Compound  Space group  Functional  Remark  Result
PtNiMn2Sb2  Amm2  r²SCAN  -  conventional cell volume 207.2 Å³; number of atoms in the cell 12
Al5P4Sb  Imm2  PBEsol  -  unit cell volume (20 atoms) 439.5 Å³
Ti3VN4  Cmmm  PBEsol  -  cell volume V 145.1 Å³; number of formula units Z 2
HgLuBaF7  I4mm  r²SCAN  -  unit cell volume (Z = 2) 280.6 Å³
ilmenite-type MnMgO3  -  PBEsol  not the ground state  cell volume (hexagonal axes, 30 atoms) 287.8 Å³; volume per atom 9.594 Å³
CrAu5  C2/m  SevenNet-0 (machine-learned potential)  doubtful: it relaxed to a cell whose proportions differ from the given one's by over 8%  unit cell volume 216.4 Å³; number of atoms in the cell 12; volume per atom 18.04 Å³
Ta4ScLuY2O16  C2  LDA  -  volume of the unit cell (48 atoms) 547.1 Å³
β-cristobalite silica  I-42d  PBE  -  volume of the unit cell 187.7 Å³; number of atoms in the cell 12
germane  I-43m  SevenNet-0+D3(BJ) (machine-learned potential)  -  unit-cell volume (Z = 2) 133.8 Å³
double perovskite strontium aluminum niobate  -  PET-OMAD-S (machine-learned potential)  -  unit cell volume (40 atoms) 468.8 Å³
Sc3Sb2Se  Immm  r²SCAN  -  cell volume 285.4 Å³; number of atoms in the cell 12; volume per atom 23.78 Å³
Mn2KCs3F12  P-4m2  PBE+U  -  unit cell volume (18 atoms) 363.4 Å³